Computed values

r²SCAN predicts that FePd2Pt in P21/m has a DOS at the Fermi level (SOC included) of 0.56 per eV per atom.

r²SCAN gives Ag3CuSb3Se8 in R-3m a DOS at the Fermi level (SOC included) of 0.37 per eV per atom.

r²SCAN gives Ca2HfO6Sc in P21/c a DOS at the Fermi level (SOC included) of 0.74 per eV per atom and an atomisation energy per atom including spin-orbit effects of 6.45 eV atom⁻¹.

r2SCAN+rVV10 predicts that tetradymite-type Hf2PTe2 has a DOS at the Fermi level (SOC included) of 0.30 per eV per atom.

r²SCAN predicts that CuHfZn11 in C2/m has a DOS at the Fermi level (SOC included) of 0.19 per eV per atom and an atomisation energy per atom including spin-orbit effects of 2.14 eV atom⁻¹.

r²SCAN predicts that CoNiRhPt in I-4m2 has a DOS at the Fermi level (SOC included) of 0.63 per eV per atom and an atomisation energy per atom including spin-orbit effects of 4.99 eV atom⁻¹.

r²SCAN gives HfInIrPd in F-43m a DOS at the Fermi level (SOC included) of 0.55 per eV per atom.

r²SCAN gives AuZn2 in I4/mmm a DOS at the Fermi level (SOC included) of 0.25 per eV per atom.

r²SCAN predicts that Sc4AuSbO in Cmcm has a DOS at the Fermi level (SOC included) of 0.38 per eV per atom.

r²SCAN predicts that Al11LaPt in C2/m has a DOS at the Fermi level (SOC included) of 0.41 per eV per atom and an atomisation energy per atom including spin-orbit effects of 4.06 eV atom⁻¹.

r2SCAN+rVV10 predicts that Bi2In in P21/m has a DOS at the Fermi level (SOC included) of 0.37 per eV per atom.

r2SCAN+rVV10 predicts that CsNaSb in I4/mmm has a DOS at the Fermi level (SOC included) of 0.013 per eV per atom.

r²SCAN predicts that Cu4Ho3Sn4 in Immm has a DOS at the Fermi level (SOC included) of 0.19 per eV per atom.

r²SCAN predicts that AuNb2 in P4/nmm has a DOS at the Fermi level (SOC included) of 0.78 per eV per atom.

r²SCAN predicts that Ho3Os4Ge13 in Pm-3n has a DOS at the Fermi level (SOC included) of 0.35 per eV per atom.

r²SCAN gives Au3InY4 in P4/mmm a DOS at the Fermi level (SOC included) of 0.58 per eV per atom.